Computed values

Hf2Zr3TaC3N3 (P2/m), interstitial H by GGA-PBEsol => binding energy E_b of one inserted H atom -1.32 eV, partial atomic volume of a single added H atom 2.7 Å^3, difference in total cell magnetic moment (with minus without one interstitial H atom) 0.00 μ_B
SrUPt2 (Pmmn), H_{i} by r2SCAN meta-GGA => binding energy E_b of one inserted H atom 0.45 eV, partial atomic volume of a single added H atom 5.2 Å^3, difference in total cell magnetic moment (with minus without one interstitial H atom) 0.03 μ_B